Computed values

orthorhombic Zn3Mn2O7 (space group Cmc2_1)
functional: r2SCAN+U
energy above hull: 80 meV/atom
density: 6.05 g/cm³

monoclinic BaPuO2(TeO3)2 (space group C2/m)
functional: DFT-HSE06
calculated least direct gap: 2.87 eV

hexagonal ordered MnTe0.75Se0.25 (space group P-6m2)
functional: r2SCAN shifted to the HSE06 gap
calculated onset above band gap: 0.45 eV
onset of direct absorption at 10 per μm: 2.29 eV
direct absorption at 589 nm: 3.0 per μm
efficiency of an ideal solar cell 0.5 μm thick by direct absorption: 17.3 %

monoclinic Sc3PtGe3 (space group C2/m)
functional: DFT-r2SCAN
colour CIELAB (L*): 73
colour CIELAB (a*): 1
colour CIELAB (b*): -2
colour CIELAB (C*): 2

tetragonal Sc3RuLi2 (space group P4/mmm)
functional: DFT-HSE06
remark: doubtful
volume: 21 Å³ per atom

triclinic MgGaAlTe3Se (space group P1), p-type conduction
functional: HSE06 + SOC
Seebeck coefficient at 900 K (doping 1e+18 per cm³): 706 μV/K
Seebeck coefficient at 900 K (doping 1e+19 per cm³): 508 μV/K
Seebeck coefficient at 900 K (doping 1e+20 per cm³): 315 μV/K
Seebeck coefficient at 900 K (doping 1e+21 per cm³): 144 μV/K

orthorhombic La3Pt2Au3 (space group Cmcm)
functional: DFT-r2SCAN
resistivity times mean free path along worst axis: 54.8 ×10⁻¹⁶ Ω m²

orthorhombic Mg2SiO4(010)/rhombohedral AlF3(01-12) heterojunction
functional: r2SCAN+rVV10 with HSE06 band edges
valence offset (film less substrate): 3.22 eV
conduction offset (film less substrate): -0.75 eV

rhombohedral Ca2LaCu2Ge2 (space group R-3m)
functional: r2SCAN+rVV10
reflectance (450 nm): 41 %
reflectance (550 nm): 43 %
reflectance (633 nm): 42 %
reflectance (650 nm): 44 %

monoclinic K4LaNb5O15 (space group C2/m)
functional: DFT-r2SCAN
volume: 13 Å³ per atom

monoclinic ZrSi2O6 (space group C2/c)
functional: DFT-HSE06
lattice thermal conductivity along a at 300 K by the Boltzmann equation in HSE06: 8.78 W/(m K)
lattice thermal conductivity along b at 300 K by the Boltzmann equation in HSE06: 8.95 W/(m K)
lattice thermal conductivity along c at 300 K by the Boltzmann equation in HSE06: 12.91 W/(m K)
free path beyond which half of the heat is carried at 300 K by the Boltzmann equation in HSE06: 47.8 nm
mean lattice thermal conductivity with one isotope of each element at 300 K by the Boltzmann equation in HSE06: 10.08 W/(m K)
share of the heat-carrying phonons' scattering that is by four-phonon collisions at 300 K by the Boltzmann equation in HSE06: 11.8 %

orthorhombic NaSi2O4(OH)·H2O (space group Fdd2)
functional: DFT-r2SCAN
strongest infrared line: 2549 cm-1
strongest infrared line's intensity: 2721 km/mol
total infrared intensity: 12468 km/mol
highest polar longitudinal frequency: 3675 cm-1